First-principles data

Ca3AlO (Pm-3m), neutral O vacancy, O-rich by r2SCAN -> defect formation energy without geometry optimisation 7.08 eV, change in net magnetic moment 1 μB
MnP-type ZrTe (Pnma), neutral Te vacancy, Te-rich by r2SCAN -> defect formation energy without geometry optimisation 4.18 eV, change in net magnetic moment 0.3 μB
Cd2TeSe (P-4m2), neutral Te monovacancy, Te-rich by r2SCAN+rVV10 -> defect formation energy without geometry optimisation 3.32 eV, change in net magnetic moment 0.0 μB
Zr3O (R-3c), neutral Zr monovacancy, Zr-rich by r2SCAN -> defect formation energy without geometry optimisation 3.33 eV, change in net magnetic moment 0.0 μB
EuPdCd (Pnma), neutral Pd monovacancy, Pd-rich by r2SCAN -> defect formation energy without geometry optimisation 1.56 eV, change in net magnetic moment 0.3 μB
Ti3O3N2 (Cmcm), neutral N monovacancy, N-rich by r2SCAN -> defect formation energy without geometry optimisation 3.24 eV
YRuGa3 (Pm-3m), neutral Ga monovacancy, 1b site (0.5, 0.5, 0.5), under Ga-rich conditions by r2SCAN -> defect formation energy without geometry optimisation 1.48 eV, change in net magnetic moment 0.0 μB
eta-Ti3NiAl2O, neutral O monovacancy, O-rich by r2SCAN -> defect formation energy without geometry optimisation 6.18 eV, change in net magnetic moment 0.0 μB
stannite-type CuZn2InSe4, neutral Se monovacancy, Se-rich by r2SCAN -> defect formation energy without geometry optimisation 3.98 eV, change in net magnetic moment 0.0 μB
Rh8Zn5B4 (Cmmm), neutral B monovacancy, B-rich by r2SCAN -> defect formation energy without geometry optimisation 1.20 eV, change in net magnetic moment 0.0 μB
Zr6CoIn2 (P-62m), neutral Zr vacancy, site 3f at 0.39 0 0, Zr-rich by r2SCAN -> defect formation energy without geometry optimisation 2.64 eV, change in net magnetic moment -0.7 μB
HfRuRhSn (F-43m), neutral Sn monovacancy, Sn-rich by r2SCAN -> defect formation energy without geometry optimisation 2.42 eV
Mg30CdZnO32 (P4/mmm), neutral Zn monovacancy, Zn-rich by r2SCAN -> defect formation energy without geometry optimisation 6.31 eV
Ba2Zn2F9 (Pnma), neutral Zn monovacancy, Zn-rich chemical potential, lattice site 4c, frac. coords. [0.08, 0.25, 0.74] by r2SCAN -> defect formation energy without geometry optimisation 9.75 eV, change in net magnetic moment 0.0 μB
In3AlN4 (Cm), neutral Al monovacancy, Al-rich by r2SCAN -> defect formation energy without geometry optimisation 11.35 eV
Bi2Cr3O8 (P63mc), neutral O monovacancy, O-rich chemical potential, lattice site 6c, frac. coords. [0.49, 0.51, 0.59] by r2SCAN+U -> defect formation energy without geometry optimisation 3.76 eV, change in net magnetic moment 2 μB
Ca3IrO6 (R-3), neutral Ir monovacancy, lattice site 3a (0 0 0), μ_Ir at the Ir-rich limit by r2SCAN -> defect formation energy without geometry optimisation 12.61 eV, change in net magnetic moment 3 μB
CoSn2 (I4/mcm), neutral Sn monovacancy, Sn-rich by r2SCAN -> defect formation energy without geometry optimisation 1.55 eV, change in net magnetic moment 0.0 μB
TiNiAs (Pnma), neutral As monovacancy, As-rich by r2SCAN -> defect formation energy without geometry optimisation 3.63 eV
K2NiF4-type Ca2SiO4, neutral Si monovacancy, Si-rich by r2SCAN -> defect formation energy without geometry optimisation 15.27 eV, change in net magnetic moment 2 μB
BaCu8P4 (I4/m), neutral Cu monovacancy, Wyckoff site 8h, x = 0.01, y = 0.37, z = 0, copper-rich growth by r2SCAN -> defect formation energy without geometry optimisation 0.75 eV, change in net magnetic moment 0.0 μB
gamma-Sr2GeSe4, neutral Se monovacancy, 4b site (0.25, 0.08, 0.81), under Se-rich conditions by r2SCAN+rVV10 -> defect formation energy without geometry optimisation 2.54 eV, change in net magnetic moment 0.0 μB
Chevrel-phase LaMo6Se8, neutral La monovacancy, La-rich by r2SCAN -> defect formation energy without geometry optimisation 5.31 eV
Zn2(AsO4)(OH) (P-1), neutral O monovacancy, 2i, frac. coords. 0.24 0.53 0.64, μ_O at the O-rich limit by r2SCAN -> defect formation energy without geometry optimisation 3.27 eV, change in net magnetic moment 0.0 μB
In4As3P (Pmm2), neutral In monovacancy, 1b site (0, 0.5, 0.02), under In-rich conditions by r2SCAN+rVV10 (remark: ends as As on In's site beside a vacancy of As) -> defect formation energy without geometry optimisation 4.61 eV
Ca4Al6O12Te (I-43m), neutral Al monovacancy, Al-rich by r2SCAN -> defect formation energy without geometry optimisation 14.57 eV, change in net magnetic moment 1 μB
Sb2TeSe2 (R3m), neutral Sb monovacancy, lattice site 3a (0 0 0.21), μ_Sb at the Sb-rich limit by r2SCAN+rVV10 -> defect formation energy without geometry optimisation 2.05 eV
Ag3In2(PO4)3 (C2/c), neutral O monovacancy, 8f position, fractional coordinates 0.14, 0.07, 0.33, oxygen-rich environment by r2SCAN -> defect formation energy without geometry optimisation 4.32 eV, change in net magnetic moment 0.0 μB
CoNb3S6 (P6322), neutral Nb monovacancy, lattice site 2a (0 0 0), μ_Nb at the Nb-rich limit by r2SCAN -> defect formation energy without geometry optimisation 5.61 eV
Ag2B2SeS3 (C2), neutral Se monovacancy, Se-rich by r2SCAN (remark: ends as Ag on Se's site beside a vacancy of Ag) -> defect formation energy without geometry optimisation 3.97 eV, change in net magnetic moment 0.0 μB
NiCr2S4 (C2/m), neutral Ni monovacancy, Ni-rich by r2SCAN -> defect formation energy without geometry optimisation 1.66 eV
infinite-layer SrCuO2 (P4/mmm), neutral Sr monovacancy, Sr-rich by r2SCAN -> defect formation energy without geometry optimisation 8.87 eV, change in net magnetic moment 0.0 μB